DFT results

formula, symmetry, functional, result
tetragonal Pd2BaGeAs, I4/mmm, r2SCAN meta-GGA, E_hull 53 meV/atom; cohesive energy 4.18 eV per atom; density of states at the Fermi level 0.38 per eV per atom; bare Sommerfeld coefficient 4.45 mJ/(mol K²); ρ 7.84 g cm⁻³
Cu3Sn with 2 of 10 Sn atoms replaced by Pb, -, r2SCAN meta-GGA, relative formation volume ΔVf/V_elements -8.74 %; formation energy relative to the pure elements 0.0358 eV/atom; energy above the convex hull of competing phases 0.056 eV/atom